DFT results

With r2SCAN+rVV10, we obtain for the 121Sb Mössbauer effect in InLa2Sb4 (P-4m2) a mean isomer shift against InSb of -0.19 mm/s. Calculations on the 121Sb Mössbauer effect in Al2Ba2MgSb4 (C2/m) with r2SCAN+rVV10 yield a mean isomer shift against InSb of 0.86 mm/s.